Simulation summary

| Compound | Space group | Method | Density of states at the Fermi energy including spin-orbit interaction [per eV per atom] |
|---|---|---|---|
| Ag2AuVS4 | I-42m | r2SCAN meta-GGA | 0.09 |
| KCuMnTe3 | P21/m | r2SCAN+rVV10 | 0.46 |